DFT results

| crystal | symmetry | functional | result |
|---|---|---|---|
| TaGaO4 | C2/m, monoclinic | MACE-MPA-0 (machine-learned potential) | unit cell volume (24 atoms) 309.7 Å³; volume per atom 12.90 Å³ |
| RbO3I | R3m | PET-OMAD-S (machine-learned potential) | unit cell volume (hexagonal axes) 267.1 Å³; number of atoms in the cell 15 |
| Ta2GeC | P3m1 | SevenNet-l3i5 (machine-learned potential) | unit cell volume (Z = 1) 66.78 Å³ |
| ZrHf5O6 | P-6, hexagonal | PBEsol | unit-cell volume (Z = 1) 147.8 Å³ |
| Sn2Pd | Cmce, orthorhombic | r2SCAN | conventional cell volume (Z = 8) 526.1 Å³; volume per atom 21.92 Å³ |
| Nb2BS | P63/mmc | r2SCAN | unit-cell volume (Z = 2) 113.7 Å³ |
| Cu6Pt5 | P1, triclinic | r2SCAN | cell volume V (Z = 1) 147.3 Å³ |
| ordered Cs0.5Rb0.5HgSb0.5P0.5 | P-3m1, trigonal | PET-OMat-S (machine-learned potential) | unit cell volume 442.6 Å³; number of atoms in the cell 12 |